Calculated properties

r²SCAN+rVV10 predicts that orthorhombic GdTeI (space group No. 59) has a formation enthalpy of -1.62 eV atom⁻¹. PBEsol gives Ba2Ca2Ag4AsP3 (space group Cm) a formation enthalpy of -0.79 eV atom⁻¹. HSE06 predicts that CaMn2O4 (space group Pbcm) has a formation enthalpy of -2.30 eV atom⁻¹. rVV10 gives orthorhombic PbFBr (space group No. 63) (started as P21/m) a formation enthalpy of -1.83 eV atom⁻¹.